DFT results

CSi₂ (I4̄m2); GFN1-xTB (tight binding); cell volume per atom: 14.3 Å³ per atom